Calculated properties

BiCaBa2O6 in R-3; r2SCAN; Fermi-level DOS including spin-orbit effects 0.60 per eV per atom
BiAgSrBa in F-43m, pressurized to 6 GPa; PBEsol+D3; volume 29 Å3/atom
ordered In0.75Ga0.25Sb in P-43m, Ga 2p3/2 XPS peak; HSE06; EB measured from E_VBM 1113.95 eV
Nb5Ag3 in Cmm2, on the lattice of W5Ag3; r2SCAN+SOC; density of states N(E) averaged over approximately EF ± 0.2 eV 0.739 states/eV per atom
Bi2ZrO5 in Pnma, N on O's site; r2SCAN, against HSE06's band edges; defect donor level below the conduction band edge 1.74 eV; acceptor energy level EA measured from the top of the valence band 0.67 eV; trap depth of the deepest defect level, relative to the nearest band edge 0.67 eV
Ga5CuTi4 in P4/m; r2SCAN; ε2^inter(0.5 eV) 60; ε2^inter(0.75 eV) 41; ε2^inter(1 eV) 31; ε2^inter(1.25 eV) 30; ε2^inter(1.5 eV) 26; ε2^inter(2 eV) 20
Nb3TiC4 in Cmmm; r2SCAN (remark: metallic, and in good metals electrons carry most of the heat); electronic contribution to the thermal conductivity at 300 K (Wiedemann–Franz law) 32 W/(m K); Pugh ratio (K/G) 1.42; compressional wave velocity 9.08 km s⁻¹; transverse acoustic velocity 5.47 km s⁻¹; average sound velocity 6.05 km s⁻¹; Debye temp. 811 K; minimal lattice thermal conductivity (k_min) 2.3 W/(m K)
Ti3Si4C7 in R3m, -1% biaxial strain in the (10-10) plane; PET-OMat-S (machine-learned potential); volume 12 Å3/atom
Cu3Ta in P-6m2; PBEsol; bulk modulus B0 162 GPa
InHg2AgS4 in Cm, p-type transport; HSE06 + SOC; S at carrier concentration 1e+18 cm⁻³ and T = 900 K 65 uV/K; S at carrier concentration 1e+19 cm⁻³ and T = 900 K 464 uV/K; S at carrier concentration 1e+20 cm⁻³ and T = 900 K 288 uV/K; S at carrier concentration 1e+21 cm⁻³ and T = 900 K 126 uV/K
AlCu3Y3 in C2/m; r2SCAN; calculated energy band gap 0.0 eV
La3AlS6 in Cmc21; r2SCAN+rVV10; vibrational free energy F_vib at T = 50 K 37 meV per atom; vibrational free energy F_vib at T = 100 K 34 meV per atom; vibrational free energy F_vib at T = 200 K 17 meV per atom; vibrational free energy F_vib at T = 298 K -10 meV per atom; vibrational free energy F_vib at T = 600 K -135 meV per atom; vibrational free energy F_vib at T = 1000 K -359 meV per atom
V3MoMn2 in P4/mmm; r2SCAN; bulk modulus B0 125 GPa
Be2Si2AsP3 in C2, Al on Be's site, in the growth that favours it most; r2SCAN with HSE06 band edges; formation energy with the Fermi level at midgap 0.33 eV
Ti4ZnInN2 in P-6m2; r2SCAN; ε2^inter(0.5 eV) 53; ε2^inter(0.75 eV) 44; ε2^inter(1 eV) 44; ε2^inter(1.25 eV) 34; ε2^inter(1.5 eV) 26; ε2^inter(2 eV) 18
P-6m2 TaN(10-10) on I4/mmm Bi2O2Te(112); r2SCAN+rVV10; minimum atom–atom distance between film and substrate 2.77 Å; dipole-induced potential shift at the interface 0.91 eV
Al3Sc7 in Immm, wavelength: 800, thickness: 10; PBEsol; lowest plasma energy ħω_p over all polarisations 1.62 eV; intermediate principal plasma energy normalized to the largest 0.79; reflectance (800 nm) 62 %; localized surface plasmon resonance quality factor −ε1/ε2 at 800 nm 0.321; CIELAB lightness 76; a* (+ red, − green) 3
Ca5Ge3O11 in P-1, Li_Ca, 2i site at (0.07, 0.45, 0.75), under the growth conditions most favorable for the defect; r2SCAN with HSE06 band edges; formation energy with the Fermi level at midgap 0.54 eV
AlPdCaGe2 in I-4m2; r2SCAN; wavelength of the dip in R(λ) 590 nm; reflectance at the dip minimum 44 %
BiAsO4 in I4_1/amd, Ge_As; r2SCAN, against HSE06's band edges; dopant acceptor ionisation energy from the valence-band edge 0.57 eV; trap depth of the deepest defect level, relative to the nearest band edge 0.57 eV
Ba3YPtRuO9 in C2/m, at 300 K; r2SCAN; lattice contribution to the thermal conductivity parallel to a 2.1 W/(m K); lattice thermal conductivity along [010] 2.0 W/(m K); lattice part of the thermal conductivity along c 1.6 W/(m K)
La3GdHf4O14 in R-3m; HSE06; calculated smallest valence-to-conduction band separation at the same k-point 5.69 eV; calculated E_gap with SO coupling 5.54 eV
HfZr2TiN4 in Pmm2; r2SCAN; electron-phonon resistivity at 300 K 26 uOhm cm
La2SiO4Se in Pbcm, H_i; HSE06 (remark: further charges may be stable); (+/-) CTL above the VBM 1.96 eV; (+/-) CTL below the CBM 1.80 eV